- Ag3AsI6 [C2/m]: r2SCAN+rVV10 total spin moment per formula unit 0.00 μB
- BaF2 [P63/mmc]: DFT-HSE06 total spin moment 0.00 μB/formula unit
- α-GaPO4 [P3121]: DFT-PBE magnetic moment 0.00 μB/formula unit
- TiV2NbO8 [Immm]: RPBE (remark: another spin order may be lower) total spin moment 3.00 μB/formula unit
- MnSe2O5 [C2/c]: r2SCAN+U+rVV10 net moment per formula unit 0.00 μB
- LiReOs4Ir2 [P-6m2]: DFT-r2SCAN net moment per formula unit 0.00 μB
- BiSbS3 [Pnma]: r2SCAN+rVV10 total magnetic moment 0.00 μB per formula unit
- KCaV2F9 [C2221]: r2SCAN+U (remark: the magnetic order is undecided) total magnetic moment per formula unit 0.00 μB
- Ba3BiAs [R-3]: DFT-r2SCAN magnetic moment per formula unit 0.00 μB
- NbOsCo3Cu3 [P-4m2]: BLYP (remark: another spin order may be lower) magnetic moment per formula unit 2.95 μB
- Pd3In2S2 [R-3m]: DFT-r2SCAN magnetic moment 0.00 μB per formula unit
- Sc4Mg3Ag3 [Pmm2]: DFT-r2SCAN (remark: the magnetic order is undecided) magnetic moment 0.00 μB per formula unit
- Er2ZrNi2 [R-3]: DFT-r2SCAN (remark: 4f moments left out) magnetic moment 0.00 μB/formula unit
- tetragonal SrCuO2: DFT-r2SCAN total magnetic moment 0.00 μB per formula unit
- Heusler Fe2VAl: DFT (LDA) total spin moment per formula unit 0.00 μB
- Mg4Hg3Ga [P4/mmm]: r2SCAN+rVV10 magnetic moment 0.00 μB per formula unit